Simulation summary

With RPBE, we obtain for the (110) surface of full-Heusler TiFe$_{2}$Si an energy of nitrogen adsorption with the revised Perdew–Burke–Ernzerhof (RPBE) functional of -1.62 eV.